Computed values

[r2SCAN] Ca2AuBi (P21/m): cell volume (Z = 2) = 228.3 Å³
[PBEsol] orthorhombic Li₉B₃Sb₂ (Immm, no. 71): unit cell volume (Z = 2) = 427.0 Å³
[r2SCAN] rhombohedral CaSc₂Zr₁₀C₈O₈ (R-3m, no. 166): unit-cell volume (hexagonal axes, 87 atoms) = 1232 Å³
[SevenNet-0+D3(BJ) (machine-learned potential)] WMo3S8 (Pmm2): unit cell volume = 205.3 Å³, number of formula units Z = 1, volume per atom = 17.11 Å³
[r2SCAN] orthorhombic Sc₂Pt (Pnma, no. 62): volume of the conventional unit cell = 244.0 Å³, number of atoms in the cell = 12, volume per atom = 20.33 Å³
[PBE] rhombohedral CuBiSe₂ (R3m, no. 160): unit cell volume (hexagonal axes) = 331.7 Å³, number of atoms in the cell = 12, volume per atom = 27.64 Å³
[r2SCAN+rVV10] tetragonal AgBiOS (P4/nmm, no. 129): cell volume = 140.5 Å³, number of atoms in the cell = 8, volume per atom = 17.56 Å³
[PBE] tetragonal Li₃Pd₂Tl (P4/mmm, no. 123): unit cell volume = 93.30 Å³, number of atoms in the cell = 6, volume per atom = 15.55 Å³